Q: What does r2SCAN give for Ni2Rh5Pt2 (C2/m, monoclinic)?
A: The DOS at the Fermi level is 1.06 per eV per atom.

Task: estimate the HSE06+SOC result for hexagonal GeSb4Te7 (P-3m1, trigonal).
Answer: carrier concentration n = p in the undoped material at 300 K 1.1e+17 cm^-3, carrier concentration n = p in the undoped material at 600 K 1.8e+18 cm^-3 and carrier concentration n = p in the undoped material at 900 K 9e+18 cm^-3

Q: What does r2SCAN give for Mg6Pt2In (Immm)?
A: The formation energy per atom is -0.5 eV atom⁻¹.

Q: What does r2SCAN give for CuAu5 (Cmmm)?
A: The intensity reflection coefficient at 450 nm is 46 %, the intensity reflection coefficient at 550 nm is 57 %, the intensity reflection coefficient at 633 nm is 74 % and the intensity reflection coefficient at 650 nm is 79 %.

Q: What does r2SCAN give for PtAu4Zn5 (P4/mmm, tetragonal) (remark: elastically unstable)?
A: The elastic constant C11 is 143 GPa, the elastic constant C12 is 148 GPa, the elastic constant C13 is 143 GPa, the elastic constant C33 is 144 GPa, the elastic constant C44 is 55.5 GPa and the elastic constant C66 is 53.2 GPa.

Q: What does TASK give for CdZn2SeTe2(100) (I-4m2, tetragonal) (slab thickness = 4.3 Å)?
A: The E_vac − E_CBM is 2.5 eV.

Task: estimate the r2SCAN result for LaCu8Al4 (I4/mmm, tetragonal).
Answer: absorption cross section per unit volume of a small sphere in water from 400 to 700 nm 18 μm²/μm³ and absorption cross section per unit volume of a small sphere in water from 700 to 1350 nm 3.9 μm²/μm³

Task: estimate the r2SCAN result for Y3CoO6 (Cmc2_1, orthorhombic) (remark: without scattering by spins).
Answer: r2SCAN-BTE κl ∥ a at 300 K 3.33 W/m·K, κph(300 K) parallel to b from the Peierls–Boltzmann equation at the r²SCAN level 2.93 W/m·K, c-axis κ_lat at 300 K from first-principles Boltzmann transport (r²SCAN) 4.85 W/m·K, isotope-pure κph at T = 300 K, averaged over directions (BTE, r2SCAN) 3.70 W/m·K and lattice thermal conductivity along the most conductive direction at 300 K (BTE, r2SCAN) 4.85 W/m·K

Q: What does r²SCAN+rVV10 give for tetragonal MoO2(100) grown on Mg2NF(101), coincidence cell 2 (remark: this method failed a lab check: work of separation)?
A: The work of separation W_sep is 0.770 J/m^2.

Q: What does r2SCAN give for Ca3Nb4O12F2 (R-3m, rhombohedral) (remark: has imaginary modes)?
A: The high-frequency dielectric constant ε∞ is 4.72, the index of refraction (n) is 2.17, the n_max − n_min is 0.077, the normal-incidence reflectivity from ε∞ is 0.137, the high-frequency polarizability α∞ is 37.5 Å³ per formula unit and the max. polar LO freq. is 789 cm-1.

Task: estimate the r2SCAN result for NdZn2Ge2(114) (I4/mmm, tetragonal).
Answer: work function φ 3.7 eV

Task: estimate the r²SCAN+rVV10 result for Al(100) grown on LaYO3(100).
Answer: shortest distance across the interface 1.81 angstrom and interface dipole 2.47 eV

Q: What does r2SCAN give for Sc5S2 (C2/c, monoclinic)?
A: The K0 is 76 GPa.

Q: What does r2SCAN give for CuAg4Zn5 (P4/mmm)?
A: The imaginary part of the interband dielectric function at 3 eV is 9.9 and the imaginary part of the interband dielectric function at 5 eV is 3.5.

Q: What does r²SCAN+rVV10 give for Na2Bi2US6 (C2/m)?
A: The VB1–VB2 splitting in the spin channel of the VBM is 0.01 eV.

Q: What does r2SCAN give for Mg2CrN3 (Cmc2_1, orthorhombic)?
A: The F_vib(50 K) is 79 meV/atom, the F_vib(100 K) is 78 meV/atom, the F_vib(200 K) is 72 meV/atom, the F_vib(298 K) is 60 meV/atom, the F_vib(600 K) is -11 meV/atom and the F_vib(1000 K) is -159 meV/atom.

Task: estimate the r2SCAN result for Mg3HfIr4 (P4/mmm).
Answer: orbital-resolved DOS at EF for Hf 5d (eV⁻¹ per Hf atom) 0.33 and orbital-resolved DOS at EF for Ir 5d (eV⁻¹ per Ir atom) 0.32

Task: estimate the r2SCAN result for Y2Pd7Al12 (P-6, hexagonal).
Answer: average Bader volume per Y atom 16.4 Å3, average Bader volume per Pd atom 29.6 Å3 and average Bader volume per Al atom 9.1 Å3

Q: What does r²SCAN+rVV10 give for melt-quenched amorphous Si0.72Ca0.28O1.01N0.47 (remark: a learned potential made the glass; this method failed its lab check; its conductivities tend to be low)?
A: The thermal conductivity at 300 K from Allen-Feldman theory is 0.921 W/m·K and the thermal diffusivity at 300 K is 0.469 mm²/s.

Task: estimate the r2SCAN result for CuNiSbS4 (Imma, orthorhombic).
Answer: Cu 3d electron count per atom (filled states) 9.7, copper 3d band centre (filled states only, valence band top at zero) -2.13 eV, Ni 3d electron count per atom (filled states) 8.5, nickel 3d band centre (filled states only, valence band top at zero) -2.55 eV, Sb 5s electron count per atom (filled states) 1.5 and antimony 5s band centre (filled states only, valence band top at zero) -10.66 eV

Task: estimate the r²SCAN+rVV10 result for A7 P (R-3m).
Answer: imaginary part of the interband dielectric function at 0.5 eV 19, imaginary part of the interband dielectric function at 0.75 eV 36, imaginary part of the interband dielectric function at 1 eV 49, imaginary part of the interband dielectric function at 1.25 eV 49, imaginary part of the interband dielectric function at 1.5 eV 44 and imaginary part of the interband dielectric function at 2 eV 37

Q: What does r2SCAN give for BaY6Si3B6O24F2 (P3m1, trigonal)?
A: The elastic constant C11 is 301 GPa, the elastic constant C12 is 107 GPa, the elastic constant C13 is 84.3 GPa, the elastic constant C33 is 215 GPa, the elastic constant C44 is 51.0 GPa and the elastic constant C14 is -7.3 GPa.

Q: What does r2SCAN give for substitutional Co on the Ge site in Sc3GeS2 (P-3m1, trigonal) (site fraction 1/4)?
A: The unit cell dimension a is 3.633 angstrom, the cell length c is 9.527 angstrom, the average of the 6 shortest interatomic distances from the doping site is 2.597 angstrom and the per-atom volume change ΔV/V0 is -2.076 %.

Task: estimate the r2SCAN result for Sc8Ru2Pt (Imm2, orthorhombic).
Answer: imaginary part of the interband dielectric function at 3 eV 17 and imaginary part of the interband dielectric function at 5 eV 8.2